{"formula": "Gd2GeCl2", "sg": "P-3m1", "xc": "r²SCAN+rVV10", "average phonon frequency of the Gd atoms [cm^-1]": 103, "average phonon frequency of the Ge atoms [cm^-1]": 165, "average phonon frequency of the Cl atoms [cm^-1]": 157}
{"formula": "TiFeCoAl", "sg": "#216", "xc": "r2SCAN", "average phonon frequency of the Ti atoms [cm^-1]": 277, "average phonon frequency of the Fe atoms [cm^-1]": 254, "average phonon frequency of the Co atoms [cm^-1]": 238, "average phonon frequency of the Al atoms [cm^-1]": 342}
{"formula": "Ag2ZnSiS4", "sg": "#31", "xc": "r2SCAN", "average phonon frequency of the Ag atoms [cm^-1]": 70, "average phonon frequency of the Zn atoms [cm^-1]": 138, "average phonon frequency of the Si atoms [cm^-1]": 382, "average phonon frequency of the S atoms [cm^-1]": 266}
{"formula": "Sr3NiIrO6", "sg": "#167", "xc": "r²SCAN+U", "phonon band center [cm^-1]": 280, "Debye temperature from the mean phonon frequency [K]": 537, "largest phonon band gap [cm^-1]": 47, "zero-point vibrational energy (ZPVE) [meV per atom]": 52.1, "specific isochoric heat capacity cv at T = 298 K [J/(g K)]": 0.377}